{"compound": "Ba2IrZn2", "space_group": "C2/m", "method": "r2SCAN", "46 component of the elastic stiffness tensor in Voigt notation [GPa]": 0.5}